Calculated properties

formula, space group, theory, result, experiment
Sb₂S₃, P1̄, r2SCAN+rVV10 shifted to the HSE06 gap, refractive index at long wavelengths 2.69; electronic permittivity 7.22; refractive index at 589 nm 2.95; birefringence at long wavelengths 0.065; birefringence at 589 nm 0.077; onset of direct absorption at 1 per μm 2.78 eV, "Sb2S3 (amorphous): refractive index 2.943 (at 800 nm, ellipsometry); Sb2S3 (orthorhombic, Pnma): electronic permittivity 7.2 (in the basal plane); Sb2S3 (stibnite, Pnma): size of the birefringence 0.61 (single crystal, at 610 nm, difference of two measured principal indices)"
Hg₂CdO₆S, P1̄, r2SCAN shifted to the HSE06 gap, refractive index at long wavelengths 1.89; electronic permittivity 3.57; refractive index at 589 nm 1.93; birefringence at long wavelengths 0.195; birefringence at 589 nm 0.214; Abbe number 33, -
NiEuF₅, C2/c, r2SCAN+U shifted to the HSE06 gap, refractive index at long wavelengths 1.55; electronic permittivity 2.39; refractive index at 589 nm 1.58; birefringence at long wavelengths 0.198; birefringence at 589 nm 0.264; Abbe number 17, -
MgCd2Te3, Cc, r2SCAN+rVV10 shifted to the HSE06 gap, refractive index at long wavelengths 2.53; electronic permittivity 6.38; refractive index at 589 nm 2.84; birefringence at long wavelengths 0.003; birefringence at 589 nm 0.008; onset of direct absorption at 1 per μm 2.18 eV, -
Fr₂PoBr₂Cl₄, I4/mmm, r2SCAN+rVV10 shifted to the HSE06 gap, refractive index at long wavelengths 2.00; electronic permittivity 4.00; refractive index at 589 nm 2.09; birefringence at long wavelengths 0.114; birefringence at 589 nm 0.157; Abbe number 15, -
Na4P2O7, P212121, r2SCAN shifted to the HSE06 gap, refractive index at long wavelengths 1.50; electronic permittivity 2.25; refractive index at 589 nm 1.51; birefringence at long wavelengths 0.008; birefringence at 589 nm 0.008; Abbe number 76, "refractive index 1.477 (single crystal, at 589 nm, middle principal value)"
Cr₃CsS₅, C2/m, r2SCAN shifted to the HSE06 gap, refractive index at long wavelengths 2.78; electronic permittivity 7.72; refractive index at 589 nm 3.29; birefringence at long wavelengths 0.170; birefringence at 589 nm 0.307; onset of direct absorption at 1 per μm 2.23 eV, -
SnSO₄, P1̄, r2SCAN+rVV10 shifted to the HSE06 gap, refractive index at long wavelengths 1.89; electronic permittivity 3.58; refractive index at 589 nm 1.94; birefringence at long wavelengths 0.061; birefringence at 589 nm 0.074; Abbe number 28, -
VYS₃, Pnma, r2SCAN shifted to the HSE06 gap, refractive index at long wavelengths 3.35; electronic permittivity 11.2; refractive index at 589 nm 2.36; birefringence at long wavelengths 0.261; birefringence at 589 nm 0.279; onset of direct absorption at 1 per μm 1.11 eV, -
Rb₃GeF₇, P4/mbm, r2SCAN shifted to the HSE06 gap, refractive index at long wavelengths 1.43; electronic permittivity 2.05; refractive index at 589 nm 1.44; birefringence at long wavelengths 0.003; birefringence at 589 nm 0.003; Abbe number 110, -
C₁₆H₁₂BrN, C2, r2SCAN+rVV10 shifted to the HSE06 gap, refractive index at long wavelengths 1.81; electronic permittivity 3.27; refractive index at 589 nm 1.86; birefringence at long wavelengths 0.181; birefringence at 589 nm 0.196; Abbe number 23, -
Mn₅Sr₆O₁₅, R32, r2SCAN+U shifted to the HSE06 gap, refractive index at long wavelengths 2.11; electronic permittivity 4.47; refractive index at 589 nm 2.20; birefringence at long wavelengths 0.172; birefringence at 589 nm 0.213; onset of direct absorption at 1 per μm 2.70 eV, -
Tl₃ScP₂O₈, P3̄m1, r2SCAN shifted to the HSE06 gap, refractive index at long wavelengths 2.00; electronic permittivity 4.00; refractive index at 589 nm 2.05; birefringence at long wavelengths 0.067; birefringence at 589 nm 0.078; Abbe number 26, -
Mn₄MgSi₈O₂₂, P1̄, r2SCAN+U shifted to the HSE06 gap, refractive index at long wavelengths 1.85; electronic permittivity 3.44; birefringence at long wavelengths 0.428; birefringence at 589 nm 1.458; onset of direct absorption at 1 per μm 1.59 eV, -
ULi₂Cl₅, Pmmn, r2SCAN+U shifted to the HSE06 gap, refractive index at long wavelengths 1.78; electronic permittivity 3.17; refractive index at 589 nm 1.82; birefringence at long wavelengths 0.081; birefringence at 589 nm 0.114; Abbe number 20, -
TiLi₄O₄, Cmcm, r2SCAN shifted to the HSE06 gap, refractive index at long wavelengths 1.77; electronic permittivity 3.14; refractive index at 589 nm 1.80; birefringence at long wavelengths 0.068; birefringence at 589 nm 0.073; Abbe number 41, -